AFQMC predicts that Na2BaSrSb2 (P-4m2) has a cohesive energy of 2.822 eV/atom.
r²SCAN+rVV10 predicts that Na3UGe2Se6 (C2/m) has a cohesive energy of 3.83 eV/atom, a density of 5.28 g/cm³ and a formation energy with spin-orbit coupling of -1.025 eV/atom.